Simulation summary

Crystal & Symmetry & Functional & Result \\
\hline
InLiTeSe & Cc & r2SCAN+rVV10 & density of states effective mass for electrons 0.24 mₑ; NC (300 K) 3e+18 cm^-3; spacing of the two lowest CBs 0.94 eV; effective mass of holes 0.62 mₑ; mh* (DOS) 1.0 mₑ; effective density of states in the valence band at 300 K 2.6e+19 cm^-3 \\
CrCmPoO6 & P-31c & r2SCAN & density of states effective mass for electrons 2.7 mₑ; NC (300 K) 1.1e+20 cm^-3; ΔE to next CB (same spin) 0.06 eV; effective mass of holes 2.1 mₑ; mh* (DOS) 3.3 mₑ; effective density of states in the valence band at 300 K 1.5e+20 cm^-3 \\